[HSE06+D3] rhombohedral Tl2Sn2TeS2 (space group R-3m): conventional cell volume (hexagonal axes, Z = 3) = 580.2 Å³